## ZnW2O6 (Pmn21)
r2SCAN+U results
cell volume V (18 atoms): 208.8 Å³
volume per atom: 11.60 Å³

## NaCl-type NaI
PW91 results
cell volume V (Z = 4): 277.9 Å³

## Zn16Si8O31Se (P1)
r2SCANh results
unit cell volume: 645.7 Å³
number of atoms in the cell: 56

## Ba2STe (R3m)
PBEsol results
unit cell volume (hexagonal axes): 583.1 Å³
number of formula units Z: 3
volume per atom: 48.59 Å³

## BaMo2P2 (I4/mmm)
PBE results
conventional cell volume: 210.1 Å³
number of formula units Z: 2

## Ba4Ga3Ge (Pmm2)
r2SCAN results
cell volume V (Z = 1): 279.4 Å³

## PtCu2Al (P4/mmm)
r2SCAN+rVV10 results
unit cell volume: 51.61 Å³
number of atoms in the cell: 4
volume per atom: 12.90 Å³

## Ca2IrInO6 (C2/m)
OFR2 results
conventional cell volume (20 atoms): 247.6 Å³

## CaCo2Ge2 (I4/mmm)
r2SCAN results
unit-cell volume (10 atoms): 159.5 Å³
volume per atom: 15.95 Å³

## Sc5YN6 (P4/mmm)
PBEsol results
unit cell volume: 141.1 Å³
number of formula units Z: 1

## Y2Ni2Sn (Immm)
HSE06 results
unit-cell volume: 197.5 Å³
number of formula units Z: 2

## Mg2CdHg2Te5 (F222)
r2SCAN results
unit cell volume: 1390 Å³
number of atoms in the cell: 40